Computed values

Ni2SnSb (space group P-6m2), +2.25% biaxial strain in the (11-20) plane, other dimensions held / GGA-PBEsol / calculated energy band gap: 0.00 eV